When cubic K$_{3}$BiS$_{3}$ (space group P2$_{1}$3) is calculated with r²SCAN+rVV10, the shear modulus is 11.3 GPa, the Young's modulus is 28.3 GPa, the Poisson ratio is 0.25, the density is 3.42 g/cm³, the hydrostatic bulk modulus is 19.1 GPa and the universal anisotropy index is 0.13.

We ran r2SCAN meta-GGA on monoclinic Mg$_{2}$Ni$_{2}$In$_{3}$ (space group C2/m) and found that its shear modulus is 32.7 GPa, its Young's modulus is 86.2 GPa, its Poisson ratio is 0.32, its density is 6.49 g/cm³, its hydrostatic bulk modulus is 77.8 GPa and its universal anisotropy index is 0.70.

When rhombohedral Pd$_{2}$PtAu$_{2}$ (space group R$\bar{3}$m) is calculated with r2SCAN meta-GGA, the shear modulus is 43.0 GPa, the Young's modulus is 120 GPa, the Poisson ratio is 0.39, the density is 16.6 g/cm³, the hydrostatic bulk modulus is 183 GPa and the universal anisotropy index is 0.88.

We ran r2SCAN meta-GGA on MnAl3 (space group P-6m2) and found that its shear modulus is 64 GPa and its Young's modulus is 157 GPa.

We ran r2SCAN meta-GGA on tetragonal Zr$_{8}$Rh$_{3}$Cu (space group P4/mmm) and found that its shear modulus is 51.9 GPa, its Young's modulus is 138 GPa, its Poisson ratio is 0.33, its density is 7.88 g/cm³, its hydrostatic bulk modulus is 132 GPa and its universal anisotropy index is 0.13.

We ran r2SCAN meta-GGA on tetragonal BaPdAuGa$_{2}$ (space group P4/nmm) and found that its shear modulus is 21.8 GPa, its Young's modulus is 59.1 GPa, its Poisson ratio is 0.36, its density is 8.74 g/cm³, its hydrostatic bulk modulus is 68.8 GPa and its universal anisotropy index is 0.97.

When orthorhombic ScHf$_{2}$N$_{2}$ (space group Immm) is calculated with r2SCAN meta-GGA, the shear modulus is 113 GPa, the Young's modulus is 281 GPa, the Poisson ratio is 0.24, the density is 10.2 g/cm³, the hydrostatic bulk modulus is 175 GPa and the universal anisotropy index is 0.52.

We ran r²SCAN+U on monoclinic NiIrO$_{4}$ (space group P2/c) and found that its shear modulus is 90.8 GPa, its Young's modulus is 231 GPa, its Poisson ratio is 0.27, its density is 8.46 g/cm³, its hydrostatic bulk modulus is 167 GPa and its universal anisotropy index is 0.38.

We ran r2SCAN meta-GGA on orthorhombic ScTi$_{5}$Ir$_{6}$ (space group Immm) and found that its shear modulus is 88.1 GPa, its Young's modulus is 234 GPa, its Poisson ratio is 0.33, its density is 13.1 g/cm³, its hydrostatic bulk modulus is 230 GPa and its universal anisotropy index is 0.39.

We ran r2SCAN meta-GGA on Hf2Ir (space group Fd-3m) and found that its shear modulus is 52.9 GPa, its Young's modulus is 143 GPa, its Poisson ratio is 0.36, its density is 15.5 g/cm³, its hydrostatic bulk modulus is 167 GPa and its universal anisotropy index is 0.05.

We ran r2SCAN meta-GGA on orthorhombic AcTiAsO$_{2}$ (space group Cmcm) and found that its shear modulus is 69.2 GPa, its Young's modulus is 175 GPa, its Poisson ratio is 0.26, its density is 7.48 g/cm³, its hydrostatic bulk modulus is 122 GPa and its universal anisotropy index is 0.25.

We ran r²SCAN+U on rhombohedral CuBe$_{3}$CoO$_{5}$ (space group R3m) and found that its shear modulus is 114 GPa and its Young's modulus is 290 GPa.

When hexagonal Nb$_{2}$AuC (space group P6$_{3}$/mmc) is calculated with r2SCAN meta-GGA, the shear modulus is 78.9 GPa, the Young's modulus is 210 GPa, the Poisson ratio is 0.33, the density is 10.9 g/cm³, the hydrostatic bulk modulus is 203 GPa and the universal anisotropy index is 0.16.

We ran r2SCAN meta-GGA on AlB2-type ThSi$_{2}$ and found that its shear modulus is 50.8 GPa, its Young's modulus is 133 GPa, its Poisson ratio is 0.31, its density is 7.81 g/cm³, its hydrostatic bulk modulus is 114 GPa and its universal anisotropy index is 1.4. In the lab, it shows a density of 7.78 g/cm³ (β, hexagonal, theoretical (X-ray) density).

When tetragonal Ta$_{3}$NbMo$_{4}$ (space group P4/mmm) is calculated with r2SCAN meta-GGA, the shear modulus is 79.6 GPa, the Young's modulus is 215 GPa, the Poisson ratio is 0.35, the density is 12.7 g/cm³, the hydrostatic bulk modulus is 238 GPa and the universal anisotropy index is 0.53.

When orthorhombic MgZrZnIn (space group Pmmm) is calculated with r2SCAN meta-GGA, the shear modulus is 57.8 GPa, the Young's modulus is 141 GPa, the Poisson ratio is 0.22, the density is 6.27 g/cm³, the hydrostatic bulk modulus is 83.5 GPa and the universal anisotropy index is 0.31.

We ran r2SCAN meta-GGA on α-CdP$_{2}$ and found that its shear modulus is 30 GPa and its Young's modulus is 78 GPa.

When triclinic C$_{13}$H$_{20}$Br$_{2}$O$_{5}$ (space group P1) is calculated with r²SCAN+rVV10, the shear modulus is 3.8 GPa, the Young's modulus is 10.4 GPa, the Poisson ratio is 0.35, the density is 1.83 g/cm³, the hydrostatic bulk modulus is 11.2 GPa and the universal anisotropy index is 2.7.

We ran r2SCAN meta-GGA on Rh2Ir2Cu (space group P-3m1) and found that its shear modulus is 129 GPa, its Young's modulus is 335 GPa, its Poisson ratio is 0.30, its density is 15.9 g/cm³, its hydrostatic bulk modulus is 280 GPa and its universal anisotropy index is 0.41.

We ran r2SCAN meta-GGA on cubic Sc$_{2}$InS$_{4}$ (space group Fd$\bar{3}$m) and found that its shear modulus is 20.6 GPa, its Young's modulus is 55.3 GPa, its Poisson ratio is 0.34, its density is 3.49 g/cm³, its hydrostatic bulk modulus is 58.3 GPa and its universal anisotropy index is 0.05.

We ran r2SCAN meta-GGA on cubic Ti$_{6}$ZnGa (space group Pm$\bar{3}$) and found that its shear modulus is 74.9 GPa, its Young's modulus is 185 GPa, its Poisson ratio is 0.23, its density is 5.47 g/cm³, its hydrostatic bulk modulus is 116 GPa and its universal anisotropy index is 0.05.

When hexagonal Rh$_{2}$Zn$_{4}$GeSi (space group P$\bar{6}$m2) is calculated with r2SCAN meta-GGA, the shear modulus is 60.7 GPa, the Young's modulus is 160 GPa, the Poisson ratio is 0.32, the density is 7.97 g/cm³, the hydrostatic bulk modulus is 142 GPa and the universal anisotropy index is 0.65.

When tetragonal Mg$_{2}$Rh$_{4}$AlSn (space group P4/mmm) is calculated with r2SCAN meta-GGA, the shear modulus is 96.7 GPa, the Young's modulus is 244 GPa, the Poisson ratio is 0.26, the density is 8.59 g/cm³, the hydrostatic bulk modulus is 170 GPa and the universal anisotropy index is 0.03.

When orthorhombic Co$_{2}$P is calculated with r2SCAN meta-GGA, the shear modulus is 86.7 GPa, the Young's modulus is 228 GPa, the Poisson ratio is 0.31, the density is 7.75 g/cm³, the hydrostatic bulk modulus is 195 GPa and the universal anisotropy index is 0.66. Measurements on Co2P (Pnma) find a density of 7.55 g/cm³ (theoretical density).